First-principles data

Formula	Space group	System	Theory	Remark	Work function [eV]
Co3Al2Si	P4/mmm	(103) surface, ending in Co3Al2Si over Co3Al2Si	r²SCAN	-	4.84
Bi3Se4	R-3m	(0001)-oriented surface	r²SCAN+D4	-	4.63
Ra2Ge	Pnma	(100)-oriented surface	r²SCAN	-	1.99
YZr5N6	C2/m	(010)-oriented surface, thickness t = 4.9 Å	HSE	-	2.80
NaCl-type CrTe	-	(210)-oriented surface	r²SCAN	-	4.34
Mn5Si3-type Zr5Si3	P63/mcm	(0001) surface	GGA-PBEsol	-	3.36
TaWS3Se	Pm	two-dimensional crystal, 3L	HSE12+SOC	doubtful	5.73
Ta3Mo3N4	P4mm	(101) surface, ending in TaMo over 2 N	r²SCAN	-	4.56
VWAsP	Pmn21	(010)-oriented surface, thickness t = 11.4 Å	r²SCAN	-	4.86
ScGa3Al2	P4/mmm	(113)-oriented surface	r²SCAN	-	4.21
Ni2ZrTe3	P21/m	(10-1)-oriented surface	r²SCAN+rVV10	-	4.88
HfZrAu	I4mm	(001)-oriented surface, a half layer of Au termination above Hf	r²SCAN	-	4.60
ZrNbN	P4/nmm	(001)-oriented surface	GGA-PBEsol	-	3.12
PtGaSi	R-3m	(01-12)-oriented surface	r²SCAN	-	4.85
URuB4	Cmmm	(010)-oriented surface, thickness t = 14.0 Å	BEEF-vdW	-	3.49
Ti4CN	P21/c	(001)-oriented surface, 2 Ti termination above CN	r²SCAN	-	2.84
FeCoP	Pnma	(001) surface	r²SCAN	-	4.48
Ta4WMn	P4/mmm	(001)-oriented surface, a half layer of Mn termination above Ta	r²SCAN	-	3.99
Ni3Pb2S2	R-3m	(01-12) surface, ending in NiPb2 over S	r²SCAN	-	3.72
L21 Fe2NbAl	-	(110)-oriented surface, Fe2NbAl termination above Fe2NbAl	r²SCAN	-	4.50
InGaSnGe2Te	Pmma	(112) surface	r²SCAN+rVV10	-	4.38
Zr21S8	I4/m	(110)-oriented surface, Zr termination above S	r²SCAN	-	3.63
W2Pt4Ni3	-	film, in (100) orientation,, ≈8-Å-thick layer with the outermost Ni substituted by Pd, indices in the ordered crystal's lattice basis	HSE03	-	4.26
Ti5Te4	I4/m	(310)-oriented surface	r²SCAN	-	4.01
Ti2Nb	-	film, in (001) orientation,, thickness ≈ 13 Å	DFT-LDA	-	3.64
Fe13Si2	P-1	(100)-oriented surface	r²SCAN	-	4.13
Ta5W4Zn	-	(101) film, about 13 Å thick ({510} on the underlying cubic axes), with Hf for the outermost Ta	vdW-DF3-opt2	-	4.07
NdNiSi	P4/nmm	(001) surface, no spin	r²SCAN+rVV10	-	2.50
K2NiF4-type Sr2VO4	-	(001)-oriented surface, thickness t = 18.9 Å	GGA-PBEsol	doubtful	1.82
MoSi2-type Zr2Pd	I4/mmm	(107) surface	r²SCAN	-	3.73
Hf3C2N	P-3m1	(01-13)-oriented surface	r²SCAN	-	3.42
YAlC	Cmcm	(010) surface, ending in Al over YC	r²SCAN+rVV10	-	4.67